First-principles data

| Crystal | Space group | Method | Remark | Result |
|---|---|---|---|---|
| gallium aluminum nitride (GaAlN₂) | R3m, no. 160 | DFT (LDA) | - | cell volume V (hexagonal axes) 128.4 Å³; number of formula units Z 3 |
| calcium magnesium iron oxide (CaMg₁₄FeO₁₆) | Pmmm, no. 47 | r2SCAN+U | - | cell volume V 310.4 Å³; number of atoms in the cell 32 |
| gallium aluminum oxide (GaAlO₃) | R3̄, no. 148 | PET-OMat-S (machine-learned potential) | - | cell volume V (hexagonal axes, Z = 6) 282.3 Å³ |
| zinc mercury telluride (Zn₄HgTe₅) | R3m, no. 160 | DFT (PBEsol) | - | cell volume V (hexagonal axes, 30 atoms) 874.9 Å³ |
| Al₄NPSb₂ | R3m, no. 160 | DFT (PBEsol) | - | cell volume V (hexagonal axes, Z = 3) 519.9 Å³ |
| Ta3VMn8 | P3m1 | DFT (r2SCAN) | - | cell volume V 164.2 Å³; number of atoms in the cell 12; volume per atom 13.68 Å³ |
| La₃RuIn intermetallic | Pm3̄m, no. 221 | DFT (r2SCAN) | - | cell volume V (5 atoms) 162.5 Å³; volume per atom 32.51 Å³ |
| PbZnSeTe | R3m, no. 160 | DFT (PBE) | - | cell volume V (hexagonal axes) 355.7 Å³; number of atoms in the cell 12 |
| Ta3SiTe6 | Pnma | r2SCAN+D4 | - | cell volume V 1054 Å³; number of formula units Z 4 |
| NaRhS2 | P-3m1 | DFT (PBEsol) | - | cell volume V (Z = 1) 70.16 Å³ |
| barium zirconium titanium oxide (Ba₃ZrTi₂O₉) | Pmm2, no. 25 | rigid-ion Morse (force field) | doubtful | cell volume V 203.0 Å³; number of atoms in the cell 15 |
| Ga₃AlSeTe₅ | Cm, no. 8 | PET-OMAD-S (machine-learned potential) | - | cell volume V 594.1 Å³; number of formula units Z 2 |